First-principles data

Within r2SCAN+rVV10, Sn2ZnBeAs4 in I-4 is found to have a shear modulus of 41 GPa and a Young's modulus of 102 GPa.

Within DFT-r2SCAN, Rh9Nb2Sc in P4/mmm is found to have a shear modulus of 137 GPa, a Young's modulus of 345 GPa, a Poisson ratio of 0.26, a density of 11 g/cm³, a hydrostatic bulk modulus of 244 GPa and a universal anisotropy index of 0.36.

Within DFT-r2SCAN, SnZr4C2Se in P-6m2 is found to have a shear modulus of 95.9 GPa, a Young's modulus of 235 GPa, a Poisson ratio of 0.23, a density of 7.03 g/cm³, a hydrostatic bulk modulus of 143 GPa and a universal anisotropy index of 0.04.

AlZnCe3S7 in P63 was studied in DFT-r2SCAN, where its shear modulus equals 28.9 GPa, its Young's modulus equals 74.1 GPa, its Poisson ratio equals 0.28, its density equals 4.48 g/cm³, its hydrostatic bulk modulus equals 54.5 GPa and its universal anisotropy index equals 1.1.

Within r2SCAN+U, Ta2CrO5N in P1 is found to have a shear modulus of 114 GPa, a Young's modulus of 294 GPa, a Poisson ratio of 0.29, a density of 8.33 g/cm³, a hydrostatic bulk modulus of 232 GPa and a universal anisotropy index of 1.5.

Within r2SCAN+rVV10, Nb(PF6)F4 in P-1 is found to have a shear modulus of 6.8 GPa, a Young's modulus of 17.8 GPa, a Poisson ratio of 0.30, a density of 3.31 g/cm³, a hydrostatic bulk modulus of 14.1 GPa and a universal anisotropy index of 1.4.

Sr3Ba2Si4 in P21/c was studied in DFT-r2SCAN, where its shear modulus equals 21.8 GPa, its Young's modulus equals 54.0 GPa, its Poisson ratio equals 0.24, its density equals 3.68 g/cm³, its hydrostatic bulk modulus equals 33.8 GPa and its universal anisotropy index equals 0.72.

SnIr2Ca8 in C2 was studied in DFT-r2SCAN, where its shear modulus equals 15.0 GPa, its Young's modulus equals 38.9 GPa, its Poisson ratio equals 0.29, its density equals 3.95 g/cm³, its hydrostatic bulk modulus equals 31.0 GPa and its universal anisotropy index equals 1.1.

HfMnO3 in R-3 was studied in r2SCAN+U, where its shear modulus equals 58 GPa and its Young's modulus equals 156 GPa.

hafnium tetrachloride (HfCl4) in P2/c was studied in r2SCAN+rVV10, where its shear modulus equals 8.3 GPa, its Young's modulus equals 20.8 GPa, its Poisson ratio equals 0.25, its density equals 3.97 g/cm³, its hydrostatic bulk modulus equals 13.0 GPa and its universal anisotropy index equals 1.7. In the lab, it shows a density of 3.9 g/cm³.

Within DFT-r2SCAN, TiPd15B8 in Cm is found to have a shear modulus of 45 GPa and a Young's modulus of 125 GPa.

CoV in Pm-3m was studied in DFT-r2SCAN, where its shear modulus equals 105 GPa and its Young's modulus equals 270 GPa.

Within r2SCAN+U, NiSrF4 in Cmc21 is found to have a shear modulus of 30.8 GPa, a Young's modulus of 81.6 GPa, a Poisson ratio of 0.32, a density of 4.59 g/cm³, a hydrostatic bulk modulus of 72.7 GPa and a universal anisotropy index of 1.2.

Within DFT-r2SCAN, IrRh5V6 in C2/m is found to have a shear modulus of 110 GPa, a Young's modulus of 285 GPa, a Poisson ratio of 0.30, a density of 10.3 g/cm³, a hydrostatic bulk modulus of 238 GPa and a universal anisotropy index of 0.52.

GaLa2As in Cmcm was studied in r2SCAN+rVV10, where its shear modulus equals 32.3 GPa, its Young's modulus equals 82.3 GPa, its Poisson ratio equals 0.27, its density equals 5.98 g/cm³, its hydrostatic bulk modulus equals 59.7 GPa and its universal anisotropy index equals 0.73.

Within DFT-r2SCAN, Al5Ru6P in Immm is found to have a shear modulus of 121 GPa, a Young's modulus of 309 GPa, a Poisson ratio of 0.28, a density of 8.23 g/cm³, a hydrostatic bulk modulus of 231 GPa and a universal anisotropy index of 0.01.

Zn3Ag2 in C2/m was studied in DFT-r2SCAN, where its shear modulus equals 26.4 GPa, its Young's modulus equals 72.9 GPa, its Poisson ratio equals 0.38, its density equals 8.99 g/cm³, its hydrostatic bulk modulus equals 104 GPa and its universal anisotropy index equals 13.

ordered Zr2.5Ti2.5Ge3 in Amm2 was studied in DFT-r2SCAN, where its shear modulus equals 87.1 GPa, its Young's modulus equals 215 GPa, its Poisson ratio equals 0.23, its density equals 6.60 g/cm³, its hydrostatic bulk modulus equals 135 GPa and its universal anisotropy index equals 0.20.

Ga2Te2S in Cc was studied in r2SCAN+rVV10, where its shear modulus equals 20.3 GPa, its Young's modulus equals 49.7 GPa, its Poisson ratio equals 0.23, its density equals 4.97 g/cm³, its hydrostatic bulk modulus equals 29.5 GPa and its universal anisotropy index equals 0.56.

Within DFT-r2SCAN, PtSrSi3 in I4mm is found to have a shear modulus of 58.1 GPa, a Young's modulus of 148 GPa, a Poisson ratio of 0.27, a density of 6.59 g/cm³, a hydrostatic bulk modulus of 106 GPa and a universal anisotropy index of 0.10.

Zn2MnAs2 in P-3m1 was studied in DFT-r2SCAN, where its shear modulus equals 32 GPa and its Young's modulus equals 84 GPa.

AuIn8Sn2 in C2/m was studied in DFT-r2SCAN, where its shear modulus equals 9.2 GPa, its Young's modulus equals 25.9 GPa, its Poisson ratio equals 0.40, its density equals 7.71 g/cm³, its hydrostatic bulk modulus equals 42.6 GPa and its universal anisotropy index equals 0.48.

Zn4KSbO7 in P63mc was studied in DFT-r2SCAN, where its shear modulus equals 51.6 GPa, its Young's modulus equals 139 GPa, its Poisson ratio equals 0.34, its density equals 5.47 g/cm³, its hydrostatic bulk modulus equals 148 GPa and its universal anisotropy index equals 0.07.

Within DFT-r2SCAN, Rh2EuGe2 in I4/mmm is found to have a shear modulus of 66.0 GPa, a Young's modulus of 164 GPa, a Poisson ratio of 0.24, a density of 9.11 g/cm³, a hydrostatic bulk modulus of 105 GPa and a universal anisotropy index of 0.30.